Computed values

orthorhombic Cr2NiAu3Pd2 (#69) | BEEF-vdW | conventional cell volume: 516.0 Å³ | number of atoms in the cell: 32 | volume per atom: 16.13 Å³